Calculated properties

1. CuKTe₂ in P4/nmm, No. 129: r2SCAN+rVV10, for the best-conducting or the mean polarisation energy ħω_pl of the lowest plasma resonance (highest-conductivity or mean polarisation) 2.74 eV
2. KLi2Sb in P63/mmc, interstitial H: the study of a defect (r2SCAN, against HSE06's band edges) defect formation energy at mid-gap under the most favorable growth conditions 0.80 eV
3. UFeNi in Imma: DFT (r2SCAN) crystal density 13.39 g/cc, energy above the lowest-energy combination of other phases 126 meV per atom, atomization energy per atom 5.00 eV per atom, total density of states (TDOS) at EF 1.27 per eV per atom
4. BrGa₂P in R3m, No. 160: PBE+D3(BJ) frequency of the lowest Γ-point optical mode (negative values denote imaginary frequencies) 39.76 1/cm